Computed values

BaGeSiS₄ (P2₁/m), germanium vacancy (VGe), at the allowed chemical potentials that minimize its formation energy; r2SCAN+rVV10 with HSE06 band edges; formation energy with Fermi level at valence band top (charge +2): 0.57 eV; formation energy with Fermi level at valence band top (charge +1): 1.76 eV; formation energy with Fermi level at valence band top (charge 0): 1.99 eV; formation energy with Fermi level at valence band top (charge -1): 3.39 eV; formation energy with Fermi level at valence band top (charge -2): 4.46 eV
TiSnO4 (Cm, no. 8), substitutional Tm on the Sn site, 2a position (0.68, 0, 0.15), optimal growth conditions for forming this defect; r2SCAN with HSE06 band edges; formation energy with Fermi level at valence band top (charge +1): 1.80 eV; formation energy with Fermi level at valence band top (charge -1): 2.60 eV